Calculated properties

## orthorhombic AlGaO4Zn (Imma)
TASK results
calculated min. direct gap minus E_g (TASK mGGA): 0.04 eV